Calculated properties

| Compound | Symmetry | Theory | Conductivity spectral weight from 0 to 0.5 eV in DMFT, normalised to its band-theory value [%] | DMFT luminous transmittance of a 10 nm thick film [%] | Solar absorptivity of the planar metal surface from dynamical mean-field theory [%] | α(633 nm) from DMFT [per μm] | Reflectivity at 633 nm (DMFT) [%] | Computed paramagnetic-state gap in the dynamical mean-field theory calculation of optical properties [eV] |
|---|---|---|---|---|---|---|---|---|
| GaN<sub>2</sub>Ti<sub>3</sub> | #194 | r2SCAN+DMFT at 600 K with no U on the anions | 102 | 27 | 39 | 76.8 | 63 | 0.0 |